First-principles data

NaCl-type yttrium(III) phosphide by PBEsol → volume of the conventional unit cell 175.8 Å³, number of formula units Z 4
Hf5Te4 in I4/m by PET-MAD-S 1.6 (machine-learned potential) → volume of the conventional unit cell (18 atoms) 434.9 Å³, volume per atom 24.16 Å³
BaCa3Te4 in Pm-3m by r²SCAN → volume of the conventional unit cell 287.5 Å³, number of formula units Z 1
Ba2InNi4Sn in P-3m1 by r²SCAN → volume of the conventional unit cell (8 atoms) 186.5 Å³
Ca2Ga3Ru in R-3m by SOGGA → volume of the conventional unit cell (hexagonal axes, 18 atoms) 330.7 Å³, volume per atom 18.37 Å³
La3MgRu in Pm-3m by r²SCAN+rVV10 → volume of the conventional unit cell 167.3 Å³, number of formula units Z 1
CaSi2Sr4 in P21/m by r²SCAN → volume of the conventional unit cell 1475 Å³, number of atoms in the cell 42
HfZrO4 in Pc by MACE-MPA-0 (machine-learned potential) → volume of the conventional unit cell 138.5 Å³, number of atoms in the cell 12
Ba2MnSi2O7 in P-421m by r²SCAN+U → volume of the conventional unit cell 375.8 Å³, number of formula units Z 2
Cd2Mg2SSe3 in Imm2 by PBEsol → volume of the conventional unit cell 331.4 Å³, number of formula units Z 2, volume per atom 20.71 Å³
MgPb3S2Se2 in R3m by PET-MAD-S 1.6 (machine-learned potential) → volume of the conventional unit cell (hexagonal axes) 618.7 Å³, number of formula units Z 3
Ga2GeNi3 in C2/m by r²SCAN → volume of the conventional unit cell (48 atoms) 632.2 Å³
H2Si2CO3 in R3m by r²SCAN+rVV10 → volume of the conventional unit cell (hexagonal axes) 994.3 Å³, number of formula units Z 9, volume per atom 13.81 Å³
TiCrSi in P4/nmm by PBE → volume of the conventional unit cell (Z = 2) 82.98 Å³, volume per atom 13.83 Å³
Ga5Rh6Sc in Cmmm by PBEsol → volume of the conventional unit cell 330.4 Å³, number of atoms in the cell 24, volume per atom 13.77 Å³
SiO2 in P6322 by r²SCAN+D3(BJ)-ATM → volume of the conventional unit cell (Z = 4) 185.3 Å³